Computed values

Crystal	Space group	Method	Result
Ni2Ta	I4/mmm, no. 139	r2SCAN	shear modulus 86 GPa; Young's modulus 231 GPa
RhNiLaP2	P4/nmm, no. 129	r2SCAN	shear modulus 66.8 GPa; Young's modulus 174 GPa; Poisson ratio 0.30; density 7.34 g/cm³; hydrostatic bulk modulus 146 GPa; universal anisotropy index 0.19
VTiB4	P6/mmm, no. 191	r2SCAN	shear modulus 262 GPa; Young's modulus 598 GPa
Al7Zn2	P-31m, no. 162	r2SCAN	shear modulus 35.6 GPa; Young's modulus 94.5 GPa; Poisson ratio 0.33; density 3.76 g/cm³; hydrostatic bulk modulus 91.4 GPa; universal anisotropy index 0.09
CmN	Fm-3m	r2SCAN	shear modulus 97 GPa; Young's modulus 238 GPa
HoMn12	I-4m2	r2SCAN	shear modulus 61.8 GPa; Young's modulus 142 GPa; Poisson ratio 0.15; density 6.65 g/cm³; hydrostatic bulk modulus 67.4 GPa; universal anisotropy index 0.31
RhSrBa2O6	C2/m, no. 12	r2SCAN	shear modulus 26.2 GPa; Young's modulus 72.8 GPa; Poisson ratio 0.39; density 5.99 g/cm³; hydrostatic bulk modulus 109 GPa; universal anisotropy index 4.6
MnKP	P4/nmm, no. 129	r2SCAN	shear modulus 23.1 GPa; Young's modulus 55.6 GPa; Poisson ratio 0.20; density 3.04 g/cm³; hydrostatic bulk modulus 29.5 GPa; universal anisotropy index 1.3